First-principles data

We ran DFT (r2SCAN) on Y$_{3}$Al$_{4}$C$_{5}$ (P6$_{3}$/mmc) and found that its mass per unit volume is 4.46 g/cm3, its energy above the lowest-energy combination of other phases is 8 meV per atom, its atomization energy per atom is 5.87 eV per atom and its D(E$_{F}$) is 0.13 per eV per atom.
We ran DFT (r2SCAN) on LuZrCN (R3m) and found that its mass per unit volume is 9.19 g/cm3, its atomization energy per atom is 7.04 eV per atom and its D(E$_{F}$) is 0.08 per eV per atom.
When Ba2IrGa (Pmmn) is calculated with DFT (r2SCAN), the mass per unit volume is 6.95 g/cm3, the atomization energy per atom is 3.94 eV per atom and the D(E$_{F}$) is 0.569 per eV per atom.
We ran DFT (r2SCAN) on Na3Ti2ReO9 (P21/c) (no spin) and found that its mass per unit volume is 5.02 g/cm3 and its atomization energy per atom is 5.56 eV per atom.
We ran DFT (r2SCAN) on Li$_{2}$CoRhS$_{4}$ (P-3m1) and found that its mass per unit volume is 4.21 g/cm3, its energy above the lowest-energy combination of other phases is 13 meV per atom and its atomization energy per atom is 4.06 eV per atom.
We ran r2SCAN+rVV10 on RbPrS$_{2}$ (R-3m) and found that its mass per unit volume is 4.08 g/cm3 and its energy above the lowest-energy combination of other phases is -154 meV per atom.
When Ca$_{2}$PtGe (Amm2) is calculated with DFT (r2SCAN), the mass per unit volume is 5.81 g/cm3, the energy above the lowest-energy combination of other phases is 71 meV per atom, the atomization energy per atom is 4.29 eV per atom and the D(E$_{F}$) is 0.53 per eV per atom.
When TiCu$_{2}$Si$_{2}$ (Immm) is calculated with DFT (r2SCAN), the mass per unit volume is 5.95 g/cm3, the atomization energy per atom is 4.67 eV per atom and the D(E$_{F}$) is 0.239 per eV per atom.